{"compound": "ZnAl14Si", "space_group": "Amm2", "method": "r²SCAN", "compression modulus [GPa]": 90}